With PBE+U, we obtain for Gd2AgGa2Al5 (space group P4mm) a unit cell volume of 203.0 Å³ and a number of atoms in the cell of 10.

With PET-OMAD-S+D3(BJ) (machine-learned potential), we obtain for α-mercury(II) sulfide a unit cell volume of 129.1 Å³ and a number of formula units Z of 3.

Calculations on Ba₂PtP₃ (space group P2₁/c, no. 14) with r²SCAN+rVV10 yield a unit cell volume (Z = 4) of 596.9 Å³ and a volume per atom of 24.87 Å³.

With r2SCAN, we obtain for Ce₄Pd₃Sb₈ (space group P4̄m2, no. 115) a unit cell volume of 391.4 Å³ and a number of formula units Z of 1.

With PBE, we obtain for ordered Al₀.₅Ga₀.₅Sb (space group P3m1, no. 156) a unit cell volume (4 atoms) of 120.3 Å³.

Calculations on SO3 (space group R-3c) with PBEsol yield a unit cell volume (hexagonal axes) of 186.4 Å³ and a number of formula units Z of 6.

With r2SCAN, we obtain for calcium ferrite-type NaRh₂O₄ a unit cell volume (Z = 4) of 293.2 Å³.

With HSE06, we obtain for Ni3Pd (space group Fmmm) a unit cell volume (Z = 4) of 198.0 Å³.

Calculations on ordered PbS₀.₇₅Te₀.₂₅ (space group P1̄, no. 2) with PBE yield a unit cell volume of 232.0 Å³ and a number of atoms in the cell of 8.

With PET-OMAD-S (machine-learned potential), we obtain for BaMgTe₂ (space group P4/mmm, no. 123) a unit cell volume of 141.4 Å³ and a number of formula units Z of 1.

Calculations on Rh₂TeO₆ (space group Pnnm, no. 58) with r²SCANh yield a unit cell volume of 192.6 Å³ and a number of formula units Z of 2.

Calculations on TiCo₂Rh (space group P4/mmm, no. 123) with r2SCAN yield a unit cell volume (Z = 1) of 48.42 Å³.

Calculations on Tl7Fe2O2Cl8 (space group P4/mmm) with r2SCAN yield a unit cell volume (19 atoms) of 482.6 Å³.

Calculations on Cd₄S₃Te (space group P3m1, no. 156) with PBEsol yield a unit cell volume of 215.7 Å³ and a number of formula units Z of 1.

Calculations on In₂GaN₃ (space group P3m1, no. 156) with r2SCAN yield a unit cell volume (12 atoms) of 170.7 Å³ and a volume per atom of 14.23 Å³.

With rev-vdW-DF2, we obtain for ZrWSSe₃ (space group P3m1, no. 156) a unit cell volume (Z = 1) of 133.5 Å³.

With r2SCAN, we obtain for Al₂SbAs (space group P4̄m2, no. 115) a unit cell volume of 104.3 Å³, a number of formula units Z of 1 and a volume per atom of 26.07 Å³.

With r2SCAN, we obtain for YGe₃ (space group Cmcm, no. 63) a unit cell volume (Z = 4) of 330.7 Å³.

Calculations on CuCoO₂ delafossite with r2SCAN yield a unit cell volume (hexagonal axes) of 117.2 Å³ and a number of atoms in the cell of 12.

Calculations on ScAlN₂ (space group Cm, no. 8) with LDA (remark: doubtful: it relaxed to a cell whose proportions differ from the given one's by over 8%) yield a unit cell volume of 272.8 Å³ and a number of formula units Z of 6.

Calculations on cubic antiperovskite Ca₃NBi with PBE yield a unit cell volume (Z = 1) of 118.3 Å³ and a volume per atom of 23.66 Å³.

Calculations on CsCaFe₂Cl₈ (space group C2/m, no. 12) with r²SCAN+U+rVV10 yield a unit cell volume of 720.5 Å³ and a number of atoms in the cell of 24.

With PBEsol, we obtain for Co₆ZrSiGe₅ (space group P6̄m2, no. 187) a unit cell volume of 164.4 Å³, a number of atoms in the cell of 13 and a volume per atom of 12.64 Å³.

With r²SCAN+rVV10, we obtain for Sn₁₅RuTe₁₆ (space group R3m, no. 160) a unit cell volume (hexagonal axes) of 2966 Å³ and a number of formula units Z of 3.